Simulation summary

* Fr3CsBr4Cl4 (space group Amm2): HSE06 hybrid DFT unit cell volume (24 atoms) 1098 Å³
* Mn3Nb3C (space group I4_1md, tetragonal): r2SCAN meta-GGA conventional cell volume 801.9 Å³, number of atoms in the cell 56
* Sr3ZrSn2O9 (space group P-3m1): DFT (PBE) unit cell volume 211.0 Å³, number of atoms in the cell 15
* ScMgRbBr6 (space group P-31c, trigonal): r²SCAN+rVV10 unit cell volume (Z = 2) 611.5 Å³, volume per atom 33.97 Å³
* Cu2Ni5Ru (space group P-6m2, hexagonal): DFT (PBEsol) unit-cell volume 89.20 Å³, number of atoms in the cell 8
* hcp hafnium metal: SevenNet-0 (machine-learned potential) conventional cell volume 44.98 Å³, number of atoms in the cell 2
* Ru2ScZr2Mg (space group P4/mmm, tetragonal): PET-OMAD-S (machine-learned potential) cell volume V 109.5 Å³, number of formula units Z 1, volume per atom 18.24 Å³
* CsKZn2As2 (space group P-3m1): B1WC volume of the unit cell 166.6 Å³, number of formula units Z 1